First-principles data

C20H18S2 (Cmc2_1) | r2SCAN+rVV10 | energy above hull 143 meV/atom | cohesive energy 5.06 eV/atom | density 1.36 g/cm³
monoclinic CuNb2O6 (P2_1/c) | r²SCAN | energy above hull 2 meV/atom | cohesive energy 6.17 eV/atom | density 5.58 g/cm³ [observed: CuNb2O6 (phase not stated): density = 5.6 g/cm³]